When Ga₂AgCa (space group Cmcm) is calculated with r2SCAN meta-GGA (remark: metallic, and in good metals electrons carry most of the heat), the B/G ratio is 1.59, the longitudinal sound velocity v_L is 4.45 km s⁻¹, the transverse speed of sound is 2.61 km s⁻¹, the mean sound speed is 2.89 km s⁻¹, the θ_D is 317 K and the κ_min is 0.73 W m⁻¹ K⁻¹.
We ran r2SCAN+rVV10 on C2H6K3O8P (space group P-1) and found that its B/G ratio is 2.37, its longitudinal sound velocity v_L is 4.73 km s⁻¹, its transverse speed of sound is 2.46 km s⁻¹, its mean sound speed is 2.75 km s⁻¹, its θ_D is 359 K and its κ_min is 1.0 W m⁻¹ K⁻¹.
When La₃Si₂ (space group P4/mbm) is calculated with r2SCAN meta-GGA (remark: metallic, and in good metals electrons carry most of the heat), the B/G ratio is 1.82, the longitudinal sound velocity v_L is 4.27 km s⁻¹, the transverse speed of sound is 2.40 km s⁻¹, the mean sound speed is 2.67 km s⁻¹, the θ_D is 261 K and the κ_min is 0.54 W m⁻¹ K⁻¹.
We ran r2SCAN+rVV10 on Na3Ba3BiAs2 (space group P-62m) and found that its B/G ratio is 1.39, its longitudinal sound velocity v_L is 3.57 km s⁻¹, its transverse speed of sound is 2.16 km s⁻¹, its mean sound speed is 2.39 km s⁻¹, its θ_D is 225 K and its κ_min is 0.44 W m⁻¹ K⁻¹.
When Mn₂₃Th₆ (space group Fm3̄m) is calculated with r2SCAN meta-GGA (remark: metallic, and in good metals electrons carry most of the heat), the B/G ratio is 1.30, the longitudinal sound velocity v_L is 4.07 km s⁻¹, the transverse speed of sound is 2.51 km s⁻¹, the mean sound speed is 2.77 km s⁻¹, the θ_D is 313 K and the κ_min is 0.73 W m⁻¹ K⁻¹.
When Y₆CaS₈ (space group Fm3̄m) is calculated with r2SCAN meta-GGA (remark: metallic, and in good metals electrons carry most of the heat), the B/G ratio is 1.59, the longitudinal sound velocity v_L is 6.16 km s⁻¹, the transverse speed of sound is 3.60 km s⁻¹, the mean sound speed is 3.99 km s⁻¹, the θ_D is 421 K and the κ_min is 0.93 W m⁻¹ K⁻¹.
When CrRhTiO6 (space group P42nm) is calculated with r2SCAN+U (remark: metallic, and in good metals electrons carry most of the heat), the B/G ratio is 2.31, the longitudinal sound velocity v_L is 8.31 km s⁻¹, the transverse speed of sound is 4.35 km s⁻¹, the mean sound speed is 4.87 km s⁻¹, the θ_D is 669 K and the κ_min is 2.0 W m⁻¹ K⁻¹.
We ran r2SCAN meta-GGA on Ta₆AlC₃S₆ (space group C2/m) (remark: metallic, and in good metals electrons carry most of the heat) and found that its B/G ratio is 1.61, its longitudinal sound velocity v_L is 5.13 km s⁻¹, its transverse speed of sound is 2.99 km s⁻¹, its mean sound speed is 3.32 km s⁻¹, its θ_D is 399 K and its κ_min is 1.0 W m⁻¹ K⁻¹.
We ran r2SCAN meta-GGA on AlZnCu₂Y₄ (space group R3̄m) (remark: metallic, and in good metals electrons carry most of the heat) and found that its B/G ratio is 2.06, its longitudinal sound velocity v_L is 4.59 km s⁻¹, its transverse speed of sound is 2.49 km s⁻¹, its mean sound speed is 2.78 km s⁻¹, its θ_D is 295 K and its κ_min is 0.68 W m⁻¹ K⁻¹.
When RhAuSe₂ (space group R3̄m) is calculated with r2SCAN meta-GGA, the B/G ratio is 3.48, the longitudinal sound velocity v_L is 3.89 km s⁻¹, the transverse speed of sound is 1.77 km s⁻¹, the mean sound speed is 2.00 km s⁻¹, the θ_D is 213 K and the κ_min is 0.53 W m⁻¹ K⁻¹.
We ran r2SCAN+U on MnRb₄F₆ (space group R3̄c) and found that its B/G ratio is 1.94, its longitudinal sound velocity v_L is 3.64 km s⁻¹, its transverse speed of sound is 2.01 km s⁻¹, its mean sound speed is 2.24 km s⁻¹, its θ_D is 248 K and its κ_min is 0.59 W m⁻¹ K⁻¹.
When NaBaP (space group P-62m) is calculated with r2SCAN+rVV10, the B/G ratio is 1.50, the longitudinal sound velocity v_L is 4.32 km s⁻¹, the transverse speed of sound is 2.56 km s⁻¹, the mean sound speed is 2.84 km s⁻¹, the θ_D is 278 K and the κ_min is 0.57 W m⁻¹ K⁻¹.
When GaPt₂BaSi (space group P4/nmm) is calculated with r2SCAN meta-GGA (remark: metallic, and in good metals electrons carry most of the heat), the B/G ratio is 6.14, the longitudinal sound velocity v_L is 3.47 km s⁻¹, the transverse speed of sound is 1.27 km s⁻¹, the mean sound speed is 1.44 km s⁻¹, the θ_D is 157 K and the κ_min is 0.45 W m⁻¹ K⁻¹.
We ran r2SCAN+U on HfFeSbO₆ (space group P4₂nm) and found that its B/G ratio is 2.05, its longitudinal sound velocity v_L is 6.97 km s⁻¹, its transverse speed of sound is 3.79 km s⁻¹, its mean sound speed is 4.23 km s⁻¹, its θ_D is 556 K and its κ_min is 1.6 W m⁻¹ K⁻¹.
We ran r2SCAN+rVV10 on SnSr₄Te₅ (space group I4) and found that its B/G ratio is 1.63, its longitudinal sound velocity v_L is 3.59 km s⁻¹, its transverse speed of sound is 2.08 km s⁻¹, its mean sound speed is 2.31 km s⁻¹, its θ_D is 208 K and its κ_min is 0.39 W m⁻¹ K⁻¹.
We ran r2SCAN meta-GGA on GaPtLi₄O₆ (space group C2) and found that its B/G ratio is 1.73, its longitudinal sound velocity v_L is 5.79 km s⁻¹, its transverse speed of sound is 3.31 km s⁻¹, its mean sound speed is 3.68 km s⁻¹, its θ_D is 528 K and its κ_min is 1.6 W m⁻¹ K⁻¹.